DFT results

When tetragonal ordered Ge0.3Si0.7 in #119 is calculated with GFN1-xTB (tight binding), the cell volume V (20 atoms) is 451.4 Å³.

When rhombohedral NaLiTa2O6 in #146 is calculated with MACE-MPA-0 (machine-learned potential), the unit cell volume (hexagonal axes, 30 atoms) is 351.5 Å³ and the volume per atom is 11.72 Å³.

We ran OFR2 on cubic AgRhPdZn in #216 and found that its unit cell volume is 232.7 Å³, its number of formula units Z is 4 and its volume per atom is 14.54 Å³.

We ran DFT-r2SCAN on cubic Li2PdCu in #225 and found that its volume of the conventional unit cell (Z = 4) is 199.5 Å³ and its volume per atom is 12.47 Å³.

We ran r²SCAN+rVV10 on Rb2AgAuI6 in C2/m and found that its cell volume V (Z = 2) is 792.6 Å³.

We ran SevenNet-l3i5 (machine-learned potential) on rhombohedral Cs2LiInCl6 in #166 and found that its cell volume V (hexagonal axes, Z = 6) is 1786 Å³ and its volume per atom is 29.76 Å³.

When defect chalcopyrite HgGa2Se4 in #82 is calculated with AM05, the unit cell volume (Z = 2) is 363.0 Å³.

We ran PBE+D3(BJ) on trigonal Ti2SSe3 in #156 and found that its unit cell volume is 122.5 Å³, its number of formula units Z is 1 and its volume per atom is 20.42 Å³.

When trigonal NaBe2NF2 in #164 is calculated with r²SCAN+rVV10, the unit cell volume is 51.48 Å³, the number of formula units Z is 1 and the volume per atom is 8.580 Å³.

We ran DFT-r2SCAN on tetragonal HfV2WN2 in #99 and found that its cell volume V is 70.20 Å³ and its number of atoms in the cell is 6.

When tetragonal SnGe in #119 is calculated with DFT-PBEsol, the volume of the conventional unit cell is 343.3 Å³, the number of formula units Z is 6 and the volume per atom is 28.61 Å³.

We ran optB88-vdW on Li2ZnGeSe4 in Pc and found that its unit cell volume is 382.4 Å³ and its number of formula units Z is 2.

We ran DFT-r2SCAN on Li4RuO5 in I4/m and found that its unit cell volume is 168.6 Å³ and its number of atoms in the cell is 20.

When Cu2Au2Ag in C2/c is calculated with DFT-r2SCAN, the cell volume V (20 atoms) is 303.4 Å³.

When RuC in P-6m2 is calculated with MACE-MPA-0 (machine-learned potential) (remark: doubtful: it relaxed to a cell whose proportions differ from the given one's by over 8%), the volume of the conventional unit cell (2 atoms) is 19.24 Å³ and the volume per atom is 9.619 Å³.

We ran DFT-HSE06 on monoclinic Li2SrGeO4 in #7 and found that its cell volume is 221.4 Å³, its number of atoms in the cell is 16 and its volume per atom is 13.84 Å³.